Computed values

Crystal; Symmetry; Method; Unit cell volume (8 atoms) [Å³]
MgHf₃As₄; Pm3̄m; SCAN; 156.2